Task: estimate the DFT (PBEsol) result for HfTiO4 in Pmmn.
Answer: unit cell volume 122.9 Å³ and number of atoms in the cell 12

Task: estimate the revPBE result for AlN in Fm-3m.
Answer: unit cell volume (Z = 4) 67.45 Å³

Q: What does HSE06 hybrid DFT give for Sn$_{5}$Si$_{2}$C in Cmm2, No. 35?
A: The unit cell volume (16 atoms) is 404.6 Å³.

Task: estimate the DFT-LDA result for intermetallic W2Mo4RuIr in Pmmm.
Answer: unit cell volume (Z = 1) 119.5 Å³ and volume per atom 14.94 Å³

Task: estimate the DFT (PBEsol) result for Na4OBrI in I4mm.
Answer: unit cell volume 321.4 Å³ and number of formula units Z 2

Q: What does DFT (PBEsol) give for SnSi$_{2}$O$_{6}$ in C2, No. 5?
A: The unit cell volume is 254.2 Å³ and the number of atoms in the cell is 18.

Q: What does DFT-LDA give for CuNpPO in P4/nmm, No. 129?
A: The unit cell volume is 108.6 Å³ and the number of atoms in the cell is 8.

Q: What does PET-OMat-S (machine-learned potential) give for In$_{2}$Pt$_{5}$Sc in I4/mmm, No. 139?
A: The unit cell volume is 272.9 Å³ and the number of atoms in the cell is 16.

Q: What does PBE0 give for NdTe2 in P4/nmm?
A: The unit cell volume (6 atoms) is 183.4 Å³.

Task: estimate the r2SCAN meta-GGA result for TlMoHf$_{2}$ in Fm$\bar{3}$m, No. 225.
Answer: unit cell volume 318.7 Å³ and number of formula units Z 4

Task: estimate the r²SCAN+D3(BJ) result for HfTi2Se6 in C2/m.
Answer: unit cell volume (Z = 2) 424.7 Å³ and volume per atom 23.59 Å³

Q: What does r2SCAN meta-GGA give for Zn4HgS2Te3 in Cm?
A: The unit cell volume is 517.9 Å³ and the number of formula units Z is 2.